antifluorite Na2Se, substitutional vanadium on the Na site by r2SCAN+rVV10 with HSE06 band edges -> unpaired-electron count n_unp at a net charge of +2 2, unpaired-electron count n_unp at a net charge of +1 3, unpaired-electron count n_unp at a net charge of 0 4
Be1 S2 Zn1 in Cm by DFT (r2SCAN) (remark: signs depend on the cell's orientation) -> ionic Pockels tensor component r11^ion 0.04 pm/V, ionic Pockels tensor component r42^ion -0.01 pm/V, ionic Pockels tensor component r31^ion -0.01 pm/V, ionic Pockels tensor component r33^ion -0.03 pm/V, ionic Pockels tensor component r23^ion -0.19 pm/V, ionic Pockels tensor component r53^ion -0.08 pm/V